At the HSE06+BSE level, β-C2CuRb (remark: doubtful: the k-mesh, or the interpolation on it, may be too coarse) shows a binding energy E_b of the lowest-energy direct exciton of 0.925 eV, a lowest bright exciton energy of 2.425 eV and an absorption edge at α = 10 μm⁻¹ of 2.241 eV.
At the r²SCAN + spin-orbit coupling level, C19H14O4 in P-1 shows a valence-band spin splitting of 0.00 meV, a VB spin-splitting coefficient α of 0.00 eV Å, a CB spin splitting of 0.00 meV and a conduction band spin splitting parameter α_c of 0.00 eV Å.